DFT results

r²SCAN+rVV10 run on Cs2MgTiTe4 (Fddd) finished: mean Bader charge (Cs) = 0.80 e, mean Bader charge (Mg) = 1.59 e, mean Bader charge (Ti) = 1.49 e, mean Bader charge (Te) = -1.17 e